{"formula": "TiSnSe4", "sg": "P2/c", "xc": "rVV10", "remark": "doubtful: it relaxed to a cell whose proportions differ from the given one's by over 8%", "density of states within about 0.4 eV of the Fermi level [states/eV per atom]": 0.374}
{"formula": "Ni3O8", "sg": "R-3, No. 148", "xc": "PBEsol", "density of states within about 0.4 eV of the Fermi level [states/eV per atom]": 0.479, "spin polarisation near the Fermi level [%]": 16.16, "largest spin moment on one atom [μB]": 0.902}
{"formula": "titanium trialuminide (TiAl3)", "sg": "R-3m, No. 166", "case": "neutral aluminum-site vacancy (next to 9 Al and 3 Ti), supercell size: 36 atoms", "xc": "TM", "density of states within about 0.4 eV of the Fermi level [states/eV per atom]": 0.605}
{"formula": "AuNb4SiC2", "sg": "P-6m2, No. 187", "case": "neutral antisite silicon on the carbon sublattice, supercell size: 32 atoms", "xc": "PBEsol", "density of states within about 0.4 eV of the Fermi level [states/eV per atom]": 0.532}
{"formula": "Ba3SrN4Cl2", "sg": "P1", "xc": "r²SCAN+D3(BJ)-ATM", "density of states within about 0.4 eV of the Fermi level [states/eV per atom]": 0.391, "energy of mixing from Sr2N2Cl and Ba2N2Cl in the C2/c structure [meV/atom]": 7.549}
{"formula": "VTiNb2O8", "sg": "Cmmm, No. 65", "xc": "r2SCAN", "density of states within about 0.4 eV of the Fermi level [states/eV per atom]": 0.348, "spin polarisation near the Fermi level [%]": 63.62, "largest spin moment on one atom [μB]": 1.834}
{"formula": "Al9Tl3N2", "sg": "P-3m1", "xc": "PBEsol+SOC", "density of states within about 0.4 eV of the Fermi level [states/eV per atom]": 0.355}
{"formula": "copper zinc germanium sulfide (Cu2ZnGeS4)", "sg": "Ama2, No. 40", "case": "under biaxial strain of +1.5% in the (100) plane", "xc": "LDA", "density of states within about 0.4 eV of the Fermi level [states/eV per atom]": 0.313}
{"formula": "PdTa2Se6", "sg": "C2/m, No. 12", "case": "phosphorus-for-selenium substitution (site 2 of 3), sublattice concentration 1/18", "xc": "r²SCAN+rVV10", "density of states within about 0.4 eV of the Fermi level [states/eV per atom]": 0.219}
{"formula": "Al6CoRh2Ru3", "sg": "Immm, No. 71", "case": "neutral rhodium-site vacancy, supercell size: 24 atoms", "xc": "BLYP", "density of states within about 0.4 eV of the Fermi level [states/eV per atom]": 0.403}
{"formula": "PbAs", "sg": "C2/m, No. 12", "case": "-4.5% uniaxial deformation along [001], cell otherwise fixed", "xc": "r²SCAN-L", "density of states within about 0.4 eV of the Fermi level [states/eV per atom]": 0.188}
{"formula": "Zr2HfN3", "sg": "P-6m2, No. 187", "case": "same cell size and shape as HfNb2N3", "xc": "MS2", "density of states within about 0.4 eV of the Fermi level [states/eV per atom]": 0.296}